Within RPBE, cubic strontium difluoride is found to have a unit cell volume (Z = 4) of 212.8 Å³.